## Nd2Ta2O7Cl2 (space group C2/m)
DFT (r2SCAN) results
S_vib at 50 K: 20 J/(mol K)
S_vib at 100 K: 77 J/(mol K)
S_vib at 200 K: 195 J/(mol K)
S_vib at 298 K: 291 J/(mol K)
S_vib at 600 K: 491 J/(mol K)
S_vib at 1000 K: 651 J/(mol K)

## B2 Ir2 Sr1 (space group Fddd)
DFT (r2SCAN) results
S_vib at 50 K: 11.0 J/(mol K)
S_vib at 100 K: 40.0 J/(mol K)
S_vib at 200 K: 89.5 J/(mol K)
S_vib at 298 K: 127.0 J/(mol K)
S_vib at 600 K: 204.0 J/(mol K)
S_vib at 1000 K: 265.5 J/(mol K)

## 15R-ZnS (space group R3m)
DFT (r2SCAN) results
S_vib at 50 K: 5.8 J/(mol K)
S_vib at 100 K: 18.2 J/(mol K)
S_vib at 200 K: 41.4 J/(mol K)
S_vib at 298 K: 58.4 J/(mol K)
S_vib at 600 K: 91.4 J/(mol K)
S_vib at 1000 K: 116.4 J/(mol K)
observed: ZnS (F-43m): standard entropy = 57.7 J/(mol K) (298 K, more stable of two crystalline forms)

## YAl2Si2 (space group P-3m1)
DFT (r2SCAN) results
S_vib at 50 K: 7.0 J/(mol K)
S_vib at 100 K: 32.0 J/(mol K)
S_vib at 200 K: 85.0 J/(mol K)
S_vib at 298 K: 126.0 J/(mol K)
S_vib at 600 K: 207.5 J/(mol K)
S_vib at 1000 K: 270.0 J/(mol K)

## Bi1 Fe1 O6 Sb1 (space group P3̄)
r²SCAN+U results
S_vib at 50 K: 12.6 J/(mol K)
S_vib at 100 K: 44.1 J/(mol K)
S_vib at 200 K: 115.2 J/(mol K)
S_vib at 298 K: 177.3 J/(mol K)
S_vib at 600 K: 313.2 J/(mol K)
S_vib at 1000 K: 422.1 J/(mol K)

## K1 Na3 O5 W1 (space group C2/m)
DFT (r2SCAN) results
S_vib at 50 K: 19 J/(mol K)
S_vib at 100 K: 66 J/(mol K)
S_vib at 200 K: 160 J/(mol K)
S_vib at 298 K: 234 J/(mol K)
S_vib at 600 K: 387 J/(mol K)
S_vib at 1000 K: 510 J/(mol K)

## Mg1 Se2 Sr1 (space group R3̄m)
r²SCAN+rVV10 results
S_vib at 50 K: 15.2 J/(mol K)
S_vib at 100 K: 52.0 J/(mol K)
S_vib at 200 K: 109.2 J/(mol K)
S_vib at 298 K: 146.8 J/(mol K)
S_vib at 600 K: 214.8 J/(mol K)
S_vib at 1000 K: 265.6 J/(mol K)

## Mn1 O6 Sr2 Ta1 (space group P2₁/c)
r²SCAN+U results
S_vib at 50 K: 16 J/(mol K)
S_vib at 100 K: 62 J/(mol K)
S_vib at 200 K: 153 J/(mol K)
S_vib at 298 K: 227 J/(mol K)
S_vib at 600 K: 380 J/(mol K)
S_vib at 1000 K: 503 J/(mol K)

## Li2 O7 Si3 (space group Pbcm)
DFT (r2SCAN) results
S_vib at 50 K: 8 J/(mol K)
S_vib at 100 K: 34 J/(mol K)
S_vib at 200 K: 98 J/(mol K)
S_vib at 298 K: 162 J/(mol K)
S_vib at 600 K: 318 J/(mol K)
S_vib at 1000 K: 455 J/(mol K)

## F6 Mn2 V1 (space group P4₂/mnm)
r²SCAN+U results
S_vib at 50 K: 15.3 J/(mol K)
S_vib at 100 K: 59.4 J/(mol K)
S_vib at 200 K: 152.1 J/(mol K)
S_vib at 298 K: 224.1 J/(mol K)
S_vib at 600 K: 369.0 J/(mol K)
S_vib at 1000 K: 481.5 J/(mol K)

## Cr6 Ge6 Ho1 (space group Amm2)
DFT (r2SCAN) results
S_vib at 50 K: 31 J/(mol K)
S_vib at 100 K: 125 J/(mol K)
S_vib at 200 K: 294 J/(mol K)
S_vib at 298 K: 411 J/(mol K)
S_vib at 600 K: 629 J/(mol K)
S_vib at 1000 K: 793 J/(mol K)

## C₁₂H₁₀MnN₄O₁₀ (space group C2/c)
r²SCAN+rVV10 results
S_vib at 50 K: 37 J/(mol K)
S_vib at 100 K: 122 J/(mol K)
S_vib at 200 K: 285 J/(mol K)
S_vib at 298 K: 422 J/(mol K)
S_vib at 600 K: 773 J/(mol K)
S_vib at 1000 K: 1128 J/(mol K)

## Ge1 Li1 Nd1 O4 (space group Pbcn)
DFT (r2SCAN) results
S_vib at 50 K: 7.0 J/(mol K)
S_vib at 100 K: 29.4 J/(mol K)
S_vib at 200 K: 82.6 J/(mol K)
S_vib at 298 K: 129.5 J/(mol K)
S_vib at 600 K: 233.1 J/(mol K)
S_vib at 1000 K: 317.8 J/(mol K)

## Ba1 O8 P2 Zn2 (space group P2₁/c)
DFT (r2SCAN) results
S_vib at 50 K: 30 J/(mol K)
S_vib at 100 K: 86 J/(mol K)
S_vib at 200 K: 186 J/(mol K)
S_vib at 298 K: 265 J/(mol K)
S_vib at 600 K: 445 J/(mol K)
S_vib at 1000 K: 597 J/(mol K)

## Co1 Mg3 O4 (space group Cmmm)
r²SCAN+U results
S_vib at 50 K: 1.6 J/(mol K)
S_vib at 100 K: 15.2 J/(mol K)
S_vib at 200 K: 68.0 J/(mol K)
S_vib at 298 K: 120.8 J/(mol K)
S_vib at 600 K: 240.8 J/(mol K)
S_vib at 1000 K: 338.4 J/(mol K)

## P2 Se6 Zn2 (space group R3̄)
r²SCAN+rVV10 results
S_vib at 50 K: 52 J/(mol K)
S_vib at 100 K: 140 J/(mol K)
S_vib at 200 K: 270 J/(mol K)
S_vib at 298 K: 358 J/(mol K)
S_vib at 600 K: 524 J/(mol K)
S_vib at 1000 K: 650 J/(mol K)

## C1 Cd1 F1 K1 O3 (space group P6̄c2)
DFT (r2SCAN) results
S_vib at 50 K: 23.1 J/(mol K)
S_vib at 100 K: 65.8 J/(mol K)
S_vib at 200 K: 133.0 J/(mol K)
S_vib at 298 K: 180.6 J/(mol K)
S_vib at 600 K: 279.3 J/(mol K)
S_vib at 1000 K: 360.5 J/(mol K)

## Cu1 Ga1 Se2 (space group P3m1)
DFT (r2SCAN) results
S_vib at 50 K: 22.0 J/(mol K)
S_vib at 100 K: 58.0 J/(mol K)
S_vib at 200 K: 114.0 J/(mol K)
S_vib at 298 K: 150.8 J/(mol K)
S_vib at 600 K: 218.8 J/(mol K)
S_vib at 1000 K: 269.2 J/(mol K)

## Sc2TeO6 (space group P321)
DFT (r2SCAN) results
S_vib at 50 K: 5.4 J/(mol K)
S_vib at 100 K: 27.9 J/(mol K)
S_vib at 200 K: 89.1 J/(mol K)
S_vib at 298 K: 146.7 J/(mol K)
S_vib at 600 K: 278.1 J/(mol K)
S_vib at 1000 K: 386.1 J/(mol K)

## L12 TiRh₃
DFT (r2SCAN) results
S_vib at 50 K: 6.8 J/(mol K)
S_vib at 100 K: 34.8 J/(mol K)
S_vib at 200 K: 87.6 J/(mol K)
S_vib at 298 K: 123.6 J/(mol K)
S_vib at 600 K: 191.2 J/(mol K)
S_vib at 1000 K: 241.6 J/(mol K)

## AlSnO(BO3) (space group Pnma)
DFT (r2SCAN) results
S_vib at 50 K: 6.3 J/(mol K)
S_vib at 100 K: 23.1 J/(mol K)
S_vib at 200 K: 64.4 J/(mol K)
S_vib at 298 K: 103.6 J/(mol K)
S_vib at 600 K: 196.0 J/(mol K)
S_vib at 1000 K: 276.5 J/(mol K)

## scheelite-type YAsO₄ (space group I4₁/a)
DFT (r2SCAN) results
S_vib at 50 K: 4.2 J/(mol K)
S_vib at 100 K: 21.6 J/(mol K)
S_vib at 200 K: 64.8 J/(mol K)
S_vib at 298 K: 103.2 J/(mol K)
S_vib at 600 K: 190.2 J/(mol K)
S_vib at 1000 K: 261.6 J/(mol K)

## Be1 S4 Zn3 (space group P4̄3m)
DFT (r2SCAN) results
S_vib at 50 K: 16.8 J/(mol K)
S_vib at 100 K: 58.4 J/(mol K)
S_vib at 200 K: 140.0 J/(mol K)
S_vib at 298 K: 204.8 J/(mol K)
S_vib at 600 K: 332.8 J/(mol K)
S_vib at 1000 K: 432.8 J/(mol K)

## Co1 N3 Sr1 (space group C2/m)
DFT (r2SCAN) results
S_vib at 50 K: 13.5 J/(mol K)
S_vib at 100 K: 39.5 J/(mol K)
S_vib at 200 K: 84.0 J/(mol K)
S_vib at 298 K: 118.5 J/(mol K)
S_vib at 600 K: 191.0 J/(mol K)
S_vib at 1000 K: 249.5 J/(mol K)